Compound	Symmetry	Method	Result
Zr3SnCN	P-3m1	DFT (r2SCAN)	nearest-neighbour Zr–C distance 2.26 Å; nearest-neighbour Zr–N distance 2.30 Å; nearest-neighbour Zr–Sn distance 3.07 Å
ErScO₂Se	P2₁/m, no. 11	DFT (r2SCAN)	nearest-neighbour Sc–O distance 2.04 Å; nearest-neighbour Er–O distance 2.20 Å; nearest-neighbour Sc–Se distance 2.74 Å